Computed values

Mo5N3 [#194] was studied in r²SCAN, where its unit cell volume (Z = 2) equals 183.7 Å³ and its volume per atom equals 11.48 Å³.
IrPrPt [#74] was studied in MACE-MPA-0 (machine-learned potential), where its unit cell volume (12 atoms) equals 235.8 Å³.
ordered Ba0.5Sr0.5Au [#123] was studied in HSE, where its cell volume equals 121.2 Å³ and its number of atoms in the cell equals 4.
Within GGA-PBE, Ba3S6W [#225] is found to have a conventional cell volume of 1185 Å³ and a number of atoms in the cell of 40.
Within GGA-PBEsol, Al5Co5Ga [#44] is found to have a unit cell volume of 266.2 Å³ and a number of atoms in the cell of 22.
AlCuGa2Y [#119] was studied in r²SCAN, where its conventional cell volume (10 atoms) equals 175.6 Å³.
Within r²SCAN, H2MoTa2 [#5] is found to have a cell volume V of 113.3 Å³ and a number of formula units Z of 2.
ZrNi5 [Cmmm] was studied in MACE-MPA-0 (machine-learned potential), where its unit cell volume (Z = 2) equals 149.7 Å³.